Computed values

Formula; Space group; Method; Remark; Result
MnNbC; I-4m2; PET-OMat-S (machine-learned potential); -; volume of the conventional unit cell (12 atoms) 151.3 Å³
Sn4Mn3Lu4Li; Cm; DFT-PBE; -; volume of the conventional unit cell (48 atoms) 1021 Å³
AlRhFeMn; P-4m2; DFT-r2SCAN; -; volume of the conventional unit cell (Z = 2) 105.5 Å³
Ir3CoTi4Ge4; Pm; DFT-r2SCAN; -; "volume of the conventional unit cell 178.0 Å³; number of atoms in the cell 12"
Fe3Y; R-3m; DFT-PBEsol; -; "volume of the conventional unit cell (hexagonal axes) 512.3 Å³; number of atoms in the cell 36"
Ir3Mn; Pmm2; DFT-r2SCAN; -; "volume of the conventional unit cell 56.00 Å³; number of formula units Z 1; volume per atom 14.00 Å³"
Ga5Sr; I4/mmm; DFT-r2SCAN; -; volume of the conventional unit cell (Z = 4) 504.2 Å³
MoTiSi4C6; Pmm2; MS1; -; "volume of the conventional unit cell 135.4 Å³; number of atoms in the cell 12"
plutonium(III) oxysulfide (Pu2O2S); P-3m1; DFT-r2SCAN; -; volume of the conventional unit cell (5 atoms) 90.20 Å³
Co3CdO4; Pm; MACE-MPA-0 (machine-learned potential); not the ground state; volume of the conventional unit cell (8 atoms) 106.4 Å³
Sc6Al2CO; Fm-3m; TM; -; "volume of the conventional unit cell 695.2 Å³; number of atoms in the cell 40; volume per atom 17.38 Å³"
CuCo2Mn2Zr; Imm2; DFT-r2SCAN; "not the ground state; doubtful: it relaxed to a cell whose proportions differ from the given one's by over 8%"; "volume of the conventional unit cell 166.1 Å³; number of atoms in the cell 12"